Simulation summary

Task: estimate the r²SCAN+rVV10 result for SiS2-type beryllium chloride (at 600 K).
Answer: lattice thermal conductivity 2.1 W/(m K), isotopically pure lattice thermal conductivity 2.1 W/(m K), lattice thermal conductivity in 100 nm grains 1.9 W/(m K), lattice thermal diffusivity 1.2 mm²/s, isochoric heat capacity 1.80 MJ/(m³ K) and heat capacity weighted anharmonic linewidth percent of frequency 7.5

Task: estimate the r²SCAN+rVV10 result for ilmenite-type TiSnO3 (space group R-3) (at 600 K).
Answer: lattice thermal conductivity 4.9 W/(m K), isotopically pure lattice thermal conductivity 4.9 W/(m K), lattice thermal conductivity in 100 nm grains 3.1 W/(m K), lattice thermal diffusivity 1.9 mm²/s, isochoric heat capacity 2.54 MJ/(m³ K) and heat capacity weighted anharmonic linewidth percent of frequency 7.4

Q: What does r²SCAN+U give for tetragonal GaCrWO6 (space group P42nm) (at 600 K)?
A: The lattice thermal conductivity (a) is 5.6 W/(m K), the lattice thermal conductivity (b) is 5.6 W/(m K) and the lattice thermal conductivity (c) is 4.9 W/(m K).

Task: estimate the DFT-r2SCAN result for kappa-alumina (at 300 K).
Answer: lattice thermal conductivity (a) 11 W/(m K), lattice thermal conductivity (b) 8.3 W/(m K) and lattice thermal conductivity (c) 7.8 W/(m K)
In the lab, Al2O3 (corundum, R-3c) shows a thermal conductivity of 0.3 W/(cm K) (in the basal plane, 298 K) and a thermal conductivity of 38.9 W/(m K) (along c, 298 K).